We ran r2SCAN+rVV10 on a neutral O vacancy in VO3 (space group C2/m) (site 4i at 0.45 0 0.47, O-rich) and found that its change in total magnetization is 2 Bohr magnetons.